Calculated properties

ordered Hg0.5Zn0.5Se(11-20) surface (space group R3m) by RPBE -> RPBE adsorption energy of H 0.842 eV, CO adsorption energy using the revised PBE functional of Hammer, Hansen and Nørskov -0.04 eV, DFT-RPBE adsorption energy of atomic hydrogen minus that of CO 0.88 eV
O1-NiO2(0001) surface by RPBE -> RPBE adsorption energy of H -0.51 eV